First-principles data

Ti<sub>6</sub>C<sub>5</sub>F [C2/m, monoclinic] was studied in r2SCAN, where its permittivity at 633 nm (ε1) equals 6.5 and its permittivity at 633 nm (ε2) equals 11.
Within r2SCAN, Y<sub>2</sub>NiSb<sub>2</sub> [P6<sub>3</sub>/mmc, hexagonal] is found to have a permittivity at 633 nm (ε1) of 8.5 and a permittivity at 633 nm (ε2) of 16.
Within r2SCAN, Cu3GeSe2S2 [Fmm2] is found to have a permittivity at 633 nm (ε1) of 6.1 and a permittivity at 633 nm (ε2) of 4.7.
Ta<sub>4</sub>Ir<sub>5</sub>Ga [Pmmm, orthorhombic] was studied in r2SCAN, where its permittivity at 633 nm (ε1) equals 12 and its permittivity at 633 nm (ε2) equals 19.
Within r2SCAN, Rh<sub>4</sub>Zn<sub>2</sub>GaSi [P4/mmm, tetragonal] is found to have a permittivity at 633 nm (ε1) of 4.0 and a permittivity at 633 nm (ε2) of 18.
Within r2SCAN, YCoBC [P4/nmm] is found to have a permittivity at 633 nm (ε1) of -2.4 and a permittivity at 633 nm (ε2) of 15.
Nb<sub>4</sub>InC<sub>2</sub>N [P-6m2, hexagonal] was studied in r2SCAN, where its permittivity at 633 nm (ε1) equals 5.3 and its permittivity at 633 nm (ε2) equals 21.
Within r2SCAN, ZrMnPt<sub>2</sub> [I4/mmm, tetragonal] is found to have a permittivity at 633 nm (ε1) of -4.8 and a permittivity at 633 nm (ε2) of 24.
IrBe5 [F-43m] was studied in r2SCAN, where its permittivity at 633 nm (ε1) equals 0.47 and its permittivity at 633 nm (ε2) equals 2.3.
Within r2SCAN, NbPt<sub>5</sub>Zn [P4/mmm, tetragonal] is found to have a permittivity at 633 nm (ε1) of 22 and a permittivity at 633 nm (ε2) of 34.
Within r2SCAN, Sr2Ir4Ga3Ge [P-4m2] is found to have a permittivity at 633 nm (ε1) of -2.8 and a permittivity at 633 nm (ε2) of 24.
Within r2SCAN, ScNiAl4 [Cmcm] is found to have a permittivity at 633 nm (ε1) of 0.40 and a permittivity at 633 nm (ε2) of 28.